At the r²SCAN level, AlNbRu$_{2}$ (Fm$\bar{3}$m) shows a unit cell volume of 233.9 Å³ and a number of atoms in the cell of 16.
At the HSE06+D3 level, Bi$_{7}$Cl$_{8}$O$_{8}$Pb (I4mm) shows a unit cell volume of 1743 Å³, a number of atoms in the cell of 96 and a volume per atom of 18.16 Å³.
According to DFT-LDA, GeSn (R$\bar{3}$m) has a unit cell volume (hexagonal axes) of 326.8 Å³ and a number of formula units Z of 6.
According to GGA-PBEsol, Ru$_{6}$Si$_{4}$SrTi (P6/mmm) has a unit cell volume of 187.6 Å³, a number of formula units Z of 1 and a volume per atom of 15.63 Å³.
At the SG4 level, HfPbSi2O8 (I-4m2) shows a unit cell volume of 268.3 Å³ and a number of atoms in the cell of 24.
According to GFN1-xTB (tight binding), hexagonal-diamond germanium has a unit cell volume of 97.40 Å³, a number of atoms in the cell of 4 and a volume per atom of 24.35 Å³.
According to DFT-LDA, Cd$_{2}$HgMg$_{2}$O$_{6}$Zn (Cm) has a unit cell volume (Z = 2) of 328.2 Å³ and a volume per atom of 13.68 Å³.
At the DFT-LDA level, BrCl$_{2}$Cs$_{3}$ (P$\bar{3}$m1) shows a unit cell volume of 195.3 Å³, a number of formula units Z of 1 and a volume per atom of 32.56 Å³.
According to HSE, Be8GeSi7As4P12 (P1) has a unit cell volume of 551.0 Å³, a number of formula units Z of 1 and a volume per atom of 17.22 Å³.
At the GGA-PBEsol level, Ga$_{2}$Na$_{6}$Zn (C2/m) shows a unit cell volume (Z = 2) of 466.0 Å³ and a volume per atom of 25.89 Å³.
According to DFT-LDA, trigonal tellurium (P3$_{1}$21) has a unit cell volume (3 atoms) of 92.77 Å³ and a volume per atom of 30.92 Å³.
At the optB86b-vdW level, AuCu3-type In$_{3}$Sc shows a unit cell volume (Z = 1) of 90.64 Å³.
According to r²SCAN+rVV10, Cl$_{6}$GaHfIn (P312) has a unit cell volume of 274.2 Å³ and a number of atoms in the cell of 9.
According to BLYP, CdMgSe$_{2}$ (P$\bar{4}$m2) has a unit cell volume (8 atoms) of 240.3 Å³.
According to r²SCAN+rVV10, Br$_{2}$Mn$_{2}$S (P$\bar{3}$m1) has a unit cell volume (5 atoms) of 112.2 Å³.
At the GGA-PBEsol level, Ti2WCo3AlGe2 (Pm) shows a unit cell volume of 119.4 Å³, a number of formula units Z of 1 and a volume per atom of 13.27 Å³.
According to r²SCAN, HgNa$_{2}$Se$_{4}$Sn (I$\bar{4}$) has a unit cell volume of 493.8 Å³ and a number of formula units Z of 2.
At the r²SCAN level, AlGaZr$_{8}$ (P4/m) shows a unit cell volume of 215.0 Å³, a number of formula units Z of 1 and a volume per atom of 21.50 Å³.
According to GGA-PBEsol, FeNi5 (P4/mmm) has a unit cell volume (6 atoms) of 63.08 Å³ and a volume per atom of 10.51 Å³.
At the GGA-PBEsol level, AlCo$_{2}$ (Cmmm) shows a unit cell volume (12 atoms) of 132.3 Å³ and a volume per atom of 11.02 Å³.
At the r²SCAN+rVV10 level, ScSe$_{2}$Tl (P6$_{3}$/mmc) shows a unit cell volume (Z = 2) of 207.0 Å³.
According to GGA-PBE, Co$_{6}$Pd (C2/m) has a unit cell volume (14 atoms) of 163.2 Å³ and a volume per atom of 11.66 Å³.
At the GGA-PBEsol level, In2SnS (Pmn21) shows a unit cell volume of 242.2 Å³ and a number of atoms in the cell of 8.
At the HSE level, WTaMoCo5 (Cm) shows a unit cell volume of 194.1 Å³ and a number of atoms in the cell of 16.
At the GGA-PBEsol level, stannite-type copper cadmium tin selenide shows a unit cell volume of 384.8 Å³ and a number of atoms in the cell of 16.
At the r²SCAN level, TaNbN2 (P-6) shows a unit cell volume of 136.7 Å³, a number of atoms in the cell of 12 and a volume per atom of 11.40 Å³.
According to GFN1-xTB (tight binding), Mo$_{2}$S$_{3}$Se (P3m1) (remark: doubtful: it relaxed to a cell whose proportions differ from the given one's by over 8%) has a unit cell volume of 110.7 Å³ and a number of formula units Z of 1.
At the revTPSS level, B$_{8}$GaNi$_{9}$ (Cmcm) shows a unit cell volume of 603.4 Å³ and a number of formula units Z of 4.
At the WC level, Cd$_{3}$SSe$_{2}$ (P3m1) shows a unit cell volume of 320.7 Å³ and a number of atoms in the cell of 12.
At the PET-MAD-S 1.6+D3(BJ) (machine-learned potential) level, MgCdHgSe3 (Cm) shows a unit cell volume (Z = 2) of 333.1 Å³.
At the r²SCAN level, Mn4SiAsP2 (Pmm2) shows a unit cell volume (8 atoms) of 118.7 Å³.
According to r²SCAN, AlNi$_{2}$Ta (Fm$\bar{3}$m) has a unit cell volume of 209.1 Å³ and a number of atoms in the cell of 16.